DFT results

Calculations on Ta2PtPd (Cmmm) with LAK yield a cell volume V of 134.2 Å³ and a number of atoms in the cell of 8.
With r2SCAN, we obtain for TiVSi2 (Immm) a cell volume V of 109.1 Å³ and a number of formula units Z of 2.
With SevenNet-l3i5 (machine-learned potential), we obtain for Mg2SO4 (P2/c) a cell volume V (Z = 2) of 220.0 Å³.
Calculations on B5N4P (I-4) with HSE06 yield a cell volume V (20 atoms) of 137.9 Å³.
Calculations on CsKBi2O4 (C2) with LDA yield a cell volume V of 330.0 Å³ and a number of formula units Z of 2.
With r2SCAN, we obtain for ScNb3Ru4 (P4/mmm) a cell volume V of 126.4 Å³ and a number of atoms in the cell of 8.
With MACE-MPA-0 (machine-learned potential), we obtain for NaZn2AlS4 (I-42m) a cell volume V of 344.8 Å³ and a number of formula units Z of 2.
With SG4, we obtain for V4Zr (I4/m) a cell volume V of 148.7 Å³ and a number of atoms in the cell of 10.
Calculations on As3O2S3 (I4/mmm) with r2SCAN+rVV10 yield a cell volume V of 511.4 Å³ and a number of formula units Z of 4.
Calculations on Y5ScAl4 (P4/mmm) with PBEsol yield a cell volume V (10 atoms) of 236.9 Å³ and a volume per atom of 23.69 Å³.
Calculations on VZn3 (Pm-3m) with PBEsol yield a cell volume V (Z = 1) of 52.95 Å³.
With PET-OMAD-S (machine-learned potential), we obtain for Li4NbO4 (I4/m) a cell volume V (18 atoms) of 190.1 Å³.